Calculated properties

Within r2SCAN, Fe<sub>8</sub>GaNb<sub>3</sub> [R3m] is found to have a nearest neighbours (Fe–Fe) of 2.41 Å, a nearest neighbours (Nb–Fe) of 2.79 Å and a nearest neighbours (Fe–Ga) of 2.81 Å.

HfSTi<sub>2</sub> [Cmcm] was studied in r2SCAN, where its states at the Fermi level equals 0.60 per eV per atom.